Calculated properties

With r²SCAN+rVV10 with HSE06 band edges, we obtain for Nb on Mo's site in WMoSe4 (P-6m2) a transition level above valence band (0/-1) of 0.09 eV and a transition level below conduction band (0/-1) of 1.33 eV.
With HSE06, we obtain for a K_Er center in K4Er3ScO8 (R-3m) (remark: further charges may be stable; 4f levels left out) a transition level above valence band (-1/-2) of 1.20 eV and a transition level below conduction band (-1/-2) of 4.30 eV.
With HSE06, we obtain for the Be_Al-V_As associate in AlAs (remark: the host may rearrange around Be_Al–v_As(-2)) a transition level above valence band (-1/-2) of 1.96 eV and a transition level below conduction band (-1/-2) of 0.13 eV.
With r²SCAN with HSE06 band edges, we obtain for an Al_Zn center in CaZn(CO3)2 (R-3) (remark: further charges may be stable) a transition level above valence band (+1/0) of 4.37 eV and a transition level below conduction band (+1/0) of 1.81 eV.
With r²SCAN+rVV10 with HSE06 band edges, we obtain for a H_i center in rock-salt SrS a transition level above valence band (+1/-1) of 2.17 eV and a transition level below conduction band (+1/-1) of 1.28 eV.
With HSE06, we obtain for a Ga_Sr center in paracelsian-type SrGa2Si2O8 a transition level above valence band (+1/0) of 2.77 eV, a transition level below conduction band (+1/0) of 3.20 eV, a transition level above valence band (0/-1) of 3.12 eV and a transition level below conduction band (0/-1) of 2.85 eV.
With HSE06, we obtain for N on S's site in β-SnS (Cmcm) (remark: By its imaginary polar vibration the perfect crystal would distort at 0 K, and these numbers are for the undistorted form) a transition level above valence band (0/-1) of 0.00 eV and a transition level below conduction band (0/-1) of 0.57 eV.
Calculations on I on Se's site in BaSe2 (C2/c) with r²SCAN+rVV10 with HSE06 band edges yield a transition level above valence band (+1/-1) of 0.73 eV and a transition level below conduction band (+1/-1) of 0.90 eV.
With DD-RSH-CAM, we obtain for a H_i center in Ba2GeP2 (P21/c) (remark: further charges may be stable) a transition level above valence band (+1/-1) of 0.79 eV and a transition level below conduction band (+1/-1) of 0.23 eV.
With HSE06, we obtain for a S_O center in SrO2 (C2/c) a transition level above valence band (+1/0) of 1.15 eV and a transition level below conduction band (+1/0) of 4.02 eV.
With PBE0, we obtain for the In_Hf-Sr_Hf associate in m-HfO2 (remark: the host may rearrange around In_Hf–Sr_Hf(+2); the host may rearrange around In_Hf–Sr_Hf(0)) a transition level above valence band (+2/0) of 0.60 eV.
Calculations on a Ca_W center in CaWO4 (I41/a) with r²SCAN with HSE06 band edges (remark: further charges may be stable) yield a transition level above valence band (+4/+2) of 0.94 eV, a transition level below conduction band (+4/+2) of 4.75 eV, a transition level above valence band (+2/+1) of 1.05 eV, a transition level below conduction band (+2/+1) of 4.63 eV, a transition level above valence band (+1/0) of 1.72 eV and a transition level below conduction band (+1/0) of 3.96 eV.
With HSE06, we obtain for a V_Cu center in BaCuSi2P3 (P21/m) a transition level above valence band (0/-1) of 0.03 eV and a transition level below conduction band (0/-1) of 1.10 eV.
Calculations on a H_i center in CaAl2O4 (P21/m) with HSE06 yield a transition level above valence band (+1/-1) of 3.97 eV and a transition level below conduction band (+1/-1) of 2.91 eV.
Calculations on Cl on S's site in CsCuS4 (P212121) (site 4a at 0.18 0.9 0.1) with r²SCAN+rVV10 with HSE06 band edges yield a transition level above valence band (+1/0) of 0.74 eV, a transition level below conduction band (+1/0) of 2.11 eV, a transition level above valence band (0/-1) of 1.40 eV and a transition level below conduction band (0/-1) of 1.45 eV.
With HSE06, we obtain for Sc on Zn's site in ZnSc2O4 (Fd-3m) a transition level above valence band (+1/0) of 4.85 eV and a transition level below conduction band (+1/0) of 0.03 eV.
Calculations on a H_i center in β-Mg2P2O7 with HSE06 yield a transition level above valence band (+1/-1) of 4.46 eV and a transition level below conduction band (+1/-1) of 3.03 eV.
With r²SCAN with HSE06 band edges, we obtain for a H_i center in ilmenite-type CuVO3 (R-3) a transition level above valence band (+1/0) of 0.95 eV, a transition level below conduction band (+1/0) of 0.50 eV, a transition level above valence band (0/-1) of 1.44 eV and a transition level below conduction band (0/-1) of 0.01 eV.
Calculations on S on F's site in K2GeF6 (P-3m1) with HSE06 (remark: further charges may be stable) yield a transition level above valence band (+3/+1) of 2.44 eV, a transition level below conduction band (+3/+1) of 6.30 eV, a transition level above valence band (+1/0) of 3.77 eV, a transition level below conduction band (+1/0) of 4.97 eV, a transition level above valence band (0/-1) of 5.44 eV and a transition level below conduction band (0/-1) of 3.30 eV.
With r²SCAN with HSE06 band edges, we obtain for Al vacancy in Cu2Al2SeS3 (C2) (remark: further charges may be stable) a transition level above valence band (-2/-3) of 2.00 eV and a transition level below conduction band (-2/-3) of 0.85 eV.
Calculations on a Cl_O center in Li2O2 (P-62m) (on the 2e position, fractional coordinates 0, 0, 0.31) with r²SCAN with HSE06 band edges yield a transition level above valence band (+1/0) of 1.02 eV, a transition level below conduction band (+1/0) of 3.20 eV, a transition level above valence band (0/-1) of 1.54 eV and a transition level below conduction band (0/-1) of 2.69 eV.
With r²SCAN with HSE06 band edges, we obtain for a Ge_Hf center in HfGe2O6 (C2/c) a transition level above valence band (+1/0) of 1.07 eV, a transition level below conduction band (+1/0) of 4.89 eV, a transition level above valence band (0/-2) of 4.92 eV and a transition level below conduction band (0/-2) of 1.05 eV.
With r²SCAN with HSE06 band edges, we obtain for a Ga_Al center in SrGaAlS4 (P4/nbm) a transition level above valence band (+1/0) of 0.10 eV and a transition level below conduction band (+1/0) of 3.64 eV.
Calculations on a H_i center in ZnInGaO4 (R3m) with HSE06 yield a transition level above valence band (+1/0) of 3.00 eV and a transition level below conduction band (+1/0) of 0.03 eV.
Calculations on an I_Se center in PdSe2 (P21/c) with HSE06 yield a transition level above valence band (+1/0) of 0.37 eV, a transition level below conduction band (+1/0) of 0.67 eV, a transition level above valence band (0/-1) of 0.86 eV and a transition level below conduction band (0/-1) of 0.18 eV.
With DD-RSH-CAM, we obtain for a Mg_Sc center in Sc2Se3 (Fddd) (16g (0.12, 0.12, 0.38)) a transition level above valence band (0/-1) of 0.01 eV and a transition level below conduction band (0/-1) of 1.70 eV.
Calculations on a Sb_Te center in K2Te (Fm-3m) with HSE06 yield a transition level above valence band (+1/0) of 0.57 eV, a transition level below conduction band (+1/0) of 2.43 eV, a transition level above valence band (0/-1) of 2.00 eV and a transition level below conduction band (0/-1) of 1.00 eV.
With r²SCAN with HSE06 band edges, we obtain for a Mg_Cu center in La3CuGeS7 (P63) a transition level above valence band (+1/-1) of 2.42 eV and a transition level below conduction band (+1/-1) of 0.28 eV.
Calculations on vanadium on the Nb site in sulvanite Cu3NbTe4 with HSE06 yield a transition level above valence band (0/-1) of 0.88 eV, a transition level below conduction band (0/-1) of 0.64 eV, a transition level above valence band (-1/-2) of 1.47 eV and a transition level below conduction band (-1/-2) of 0.06 eV.
Calculations on an O_N center in ordered In0.5Al0.5N (Pna21) (site 4a: 0.06 0.6 0.35) with r²SCAN with HSE06 band edges yield a transition level above valence band (+1/0) of 2.75 eV and a transition level below conduction band (+1/0) of 0.03 eV.
Calculations on a Hf_Al center in amorphous O-Al-Si (25 at.% Al and 12.5 at.% Si, balance O) (average over sites) with HSE06 (remark: this method failed its lab check; a learned potential made the glass; HSE06 spreads holes too much in silica) yield a transition level above valence band (+1/0) of 4.72 eV, a transition level below conduction band (+1/0) of 1.01 eV, a transition level above valence band (0/-1) of 4.53 eV, a transition level below conduction band (0/-1) of 1.21 eV, a transition level above valence band (+1/-1) of 4.63 eV and a transition level below conduction band (+1/-1) of 1.11 eV.
With HSE06, we obtain for interstitial O in YCo3O6 (C2/m) (remark: further charges may be stable) a transition level above valence band (0/-1) of 1.86 eV, a transition level below conduction band (0/-1) of 2.31 eV, a transition level above valence band (-1/-2) of 2.86 eV and a transition level below conduction band (-1/-2) of 1.31 eV.